First-principles data

beta-zinc pyrophosphate, Li_{Zn} center by DD-RSH-CAM (remark: further charges may be stable) => transition level ε(0/1-) measured from the VBM 2.17 eV, transition level ε(0/1-) measured down from the CBM 6.08 eV
beta-gallium(III) oxide, Be_{Ga}–C_{O} pair by PBE0 (remark: Be_Ga–C_O(+5) has rearranged away from the named sites; Be_Ga–C_O(+5) may not be converged) => transition level ε(5+/3+) measured from the VBM 2.58 eV
orthorhombic ScAsS3 [Pnma, #62], Se_{As} center by DD-RSH-CAM => transition level ε(1+/0) measured from the VBM 0.69 eV, transition level ε(1+/0) measured down from the CBM 1.12 eV, transition level ε(0/1-) measured from the VBM 1.05 eV, transition level ε(0/1-) measured down from the CBM 0.76 eV
Ba4RhSbO8 [Cmmm], Rh vacancy by HSE => transition level ε(2-/3-) measured from the VBM 0.82 eV, transition level ε(2-/3-) measured down from the CBM 1.03 eV
a-Hf18.18Si18.18N18.18O45.45, Ag_{Si} center, site average by HSE (remark: this method failed its lab check in oxides; a learned potential made the glass; the carrier often lies away from the defect) => transition level ε(1-/2-) measured from the VBM 2.29 eV, transition level ε(1-/2-) measured down from the CBM 2.10 eV, transition level ε(1-/3-) measured from the VBM 2.19 eV, transition level ε(1-/3-) measured down from the CBM 2.20 eV
orthorhombic SnZnAsP [I2_12_12_1, #24], Li_{Zn} center by HSE => transition level ε(0/1-) measured from the VBM 0.02 eV, transition level ε(0/1-) measured down from the CBM 1.12 eV
c-indium(III) oxide, Al_{In}–C_{O} pair by r²SCAN (remark: Al_In–C_O(+6) may not be converged) => transition level ε(6+/4+) measured from the VBM 0.66 eV
orthorhombic Mg5Rb2As4 [Cmcm, #63], Ba_{Rb} center by HSE => transition level ε(1+/0) measured from the VBM 2.09 eV, transition level ε(1+/0) measured down from the CBM 0.02 eV